ScRhAu4 in C2/m / r²SCAN / energy above hull 75 meV/atom / cohesive energy 4.27 eV/atom / states at Fermi level 0.54 per eV per atom / unenhanced Sommerfeld coefficient 7.56 mJ/(mol K²) / density 15.24 g/cm³ / formation energy with spin-orbit coupling -0.430 eV/atom
Cu5Sn4 with Ag substituted for 6 of the 15 Cu atoms / r²SCAN / volume change on forming from the elements -2.46 % / heat of formation 0.0070 eV/atom / energy above competing phases 0.0456 eV/atom
CaLa2Pd9 in P4/mmm / r²SCAN / energy above hull 22 meV/atom / cohesive energy 4.63 eV/atom / states at Fermi level 0.34 per eV per atom / unenhanced Sommerfeld coefficient 9.5 mJ/(mol K²) / density 9.76 g/cm³
BaEr2NiO5 in Immm / r2SCAN+U / isochoric heat capacity (50 K) 41.4 J/(mol K) / isochoric heat capacity (100 K) 96.3 J/(mol K) / isochoric heat capacity (200 K) 159.3 J/(mol K) / isochoric heat capacity (298 K) 187.2 J/(mol K) / isochoric heat capacity (600 K) 213.3 J/(mol K) / isochoric heat capacity (1000 K) 220.5 J/(mol K)
CaTi2Ir2 in I4/mmm / PBEsol+DMFT / electronic heat capacity coefficient γ 11.255 mJ/(mol K²)
Cr4Al5 in I4/mmm / PBEsol+DMFT / electronic heat capacity coefficient γ 64.206 mJ/(mol K²)
CrRhAl5 in P4/mmm / r²SCAN / energy above hull 66 meV/atom / cohesive energy 4.28 eV/atom / states at Fermi level 0.34 per eV per atom / unenhanced Sommerfeld coefficient 5.60 mJ/(mol K²) / density 4.38 g/cm³
MgNiRhIn in F-43m / r²SCAN / energy above hull 23 meV/atom / cohesive energy 3.94 eV/atom / states at Fermi level 0.44 per eV per atom / unenhanced Sommerfeld coefficient 4.16 mJ/(mol K²) / density 8.30 g/cm³
SrBiSb in P21/m / r2SCAN+rVV10 / energy above hull 4 meV/atom / cohesive energy 3.21 eV/atom / states at Fermi level 0.16 per eV per atom / unenhanced Sommerfeld coefficient 1.17 mJ/(mol K²) / density 7.09 g/cm³ / formation energy with spin-orbit coupling -0.778 eV/atom
Co2Au10In3Sn in Cm / PBEsol+DMFT / electronic heat capacity coefficient γ 51.44 mJ/(mol K²)
La2MnN3 in Immm / r²SCAN / isochoric heat capacity (50 K) 23.4 J/(mol K) / isochoric heat capacity (100 K) 62.4 J/(mol K) / isochoric heat capacity (200 K) 107.4 J/(mol K) / isochoric heat capacity (298 K) 126.6 J/(mol K) / isochoric heat capacity (600 K) 142.8 J/(mol K) / isochoric heat capacity (1000 K) 147.0 J/(mol K)
Ni2ZrSn in Fm-3m / PBEsol + spin-orbit coupling / superconducting gap 0.41 meV / gap spread 51 % / London penetration depth 66 nm / coherence length 120 nm / Sommerfeld coefficient with phonon enhancement 8.4 mJ/(K² mol of formula units) / states of both spins at Fermi level 0.51 per eV per atom [measured: Sommerfeld coefficient = 8.36 mJ/(mol K²) (Heusler)]
HfCoCuAl in P-3m1 / r²SCAN / energy above hull 87 meV/atom / cohesive energy 5.02 eV/atom / states at Fermi level 0.48 per eV per atom / unenhanced Sommerfeld coefficient 4.52 mJ/(mol K²) / density 9.28 g/cm³ / formation energy with spin-orbit coupling -0.380 eV/atom
CaF2-type CoSi2 / GGA-PBEsol / mean linear thermal expansion coefficient at 300 K 8.091 10⁻⁶/K / mean Grüneisen parameter at 300 K 1.679 / heat capacity at constant pressure at 300 K 64.62 J/(mol K) / entropy at 298.15 K 60.78 J/(mol K) [measured: linear thermal expansion coefficient = 10.14 10⁻⁶/K, heat capacity = 65.47 J/(mol K) (298.15 K), standard entropy = 15.3 cal/(mol K) (CaF2 type, 298 K)]
Sc6Zr2N7 in Fm-3m, element: Zr / r2SCAN, harmonic, at constant volume / harmonic heat capacity at 298 K by r2SCAN 290 J/(mol K)
SrAg(SO4)2 in P-1 / r²SCAN / isochoric heat capacity (50 K) 54 J/(mol K) / isochoric heat capacity (100 K) 108 J/(mol K) / isochoric heat capacity (200 K) 166 J/(mol K) / isochoric heat capacity (298 K) 202 J/(mol K) / isochoric heat capacity (600 K) 260 J/(mol K) / isochoric heat capacity (1000 K) 283 J/(mol K)
CoPt2Zn in I4/mmm / r²SCAN / energy above hull 27 meV/atom / cohesive energy 4.75 eV/atom / states at Fermi level 0.39 per eV per atom / unenhanced Sommerfeld coefficient 3.68 mJ/(mol K²) / density 15.42 g/cm³ / formation energy with spin-orbit coupling -0.333 eV/atom
ordered NiIn0.2Al0.8 in P4/mmm / r²SCAN / energy above hull 28 meV/atom / cohesive energy 4.56 eV/atom / states at Fermi level 0.42 per eV per atom / unenhanced Sommerfeld coefficient 2.00 mJ/(mol K²) / density 6.91 g/cm³
VPd2Ag in Fmmm / PBEsol+DMFT / electronic heat capacity coefficient γ 43.88 mJ/(mol K²)
LaAlIrO6 in P-31c / r²SCAN / isochoric heat capacity (50 K) 28.8 J/(mol K) / isochoric heat capacity (100 K) 64.8 J/(mol K) / isochoric heat capacity (200 K) 127.8 J/(mol K) / isochoric heat capacity (298 K) 165.6 J/(mol K) / isochoric heat capacity (600 K) 206.1 J/(mol K) / isochoric heat capacity (1000 K) 217.8 J/(mol K)
BaCaCuS3 in C2/m / r²SCAN / energy above hull 73 meV/atom / cohesive energy 4.47 eV/atom / states at Fermi level 0.49 per eV per atom / unenhanced Sommerfeld coefficient 6.90 mJ/(mol K²) / density 3.87 g/cm³
ZnP2 in Pna21 / r²SCAN / isochoric heat capacity (50 K) 12.6 J/(mol K) / isochoric heat capacity (100 K) 31.2 J/(mol K) / isochoric heat capacity (200 K) 54.3 J/(mol K) / isochoric heat capacity (298 K) 63.9 J/(mol K) / isochoric heat capacity (600 K) 71.7 J/(mol K) / isochoric heat capacity (1000 K) 73.8 J/(mol K) [measured: ZnP2 (phase not stated): heat capacity = 73.2 J/(mol K) (298 K)]
Y6InSi2Te3 in C2/m / r2SCAN+rVV10 / energy above hull 85 meV/atom / cohesive energy 5.02 eV/atom / states at Fermi level 0.33 per eV per atom / unenhanced Sommerfeld coefficient 9.2 mJ/(mol K²) / density 5.38 g/cm³ / formation energy with spin-orbit coupling -1.195 eV/atom
CuPt2ScO6 in P-1 / PET-OMat, harmonic, at constant volume, on a structure that the potential relaxed and DFT didn't / harmonic heat capacity at 298 K by a learned potential 190 J/(mol K)
Am2O2At in C2/m / r²SCAN / energy above hull 0.0 meV/atom / states at Fermi level 0.41 per eV per atom / unenhanced Sommerfeld coefficient 4.85 mJ/(mol K²) / density 10.35 g/cm³ / formation energy with spin-orbit coupling -2.660 eV/atom
V3Cr3Mn2 in Pmmm / r²SCAN / energy above hull 21 meV/atom / cohesive energy 3.96 eV/atom / states at Fermi level 0.49 per eV per atom / unenhanced Sommerfeld coefficient 9.20 mJ/(mol K²) / density 6.70 g/cm³
Ca2MnNbO6 in P21/c / r²SCAN / energy above hull 9 meV/atom / cohesive energy 6.05 eV/atom / states at Fermi level 0.03 per eV per atom / unenhanced Sommerfeld coefficient 0.7 mJ/(mol K²) / density 4.63 g/cm³
LuRuSn in P4/nmm / PBEsol+DMFT / electronic heat capacity coefficient γ 4.815 mJ/(mol K²)
Ba2Hf3O8 in C2/m / r²SCAN / vibrational entropy (50 K) 31 J/(mol K) / vibrational entropy (100 K) 94 J/(mol K) / vibrational entropy (200 K) 211 J/(mol K) / vibrational entropy (298 K) 306 J/(mol K) / vibrational entropy (600 K) 507 J/(mol K) / vibrational entropy (1000 K) 666 J/(mol K)
YSc4Mg5 in P4/mmm / r²SCAN / energy above hull 7 meV/atom / cohesive energy 2.93 eV/atom / states at Fermi level 0.90 per eV per atom / unenhanced Sommerfeld coefficient 21.3 mJ/(mol K²) / density 2.68 g/cm³
Fe2SiSe in Cmcm / PBEsol+DMFT / electronic heat capacity coefficient γ 44.92 mJ/(mol K²)
Ta3Mo in Pmma / r²SCAN / energy above hull 17 meV/atom / cohesive energy 7.48 eV/atom / states at Fermi level 0.86 per eV per atom / unenhanced Sommerfeld coefficient 8.12 mJ/(mol K²) / density 15.28 g/cm³ / formation energy with spin-orbit coupling -0.112 eV/atom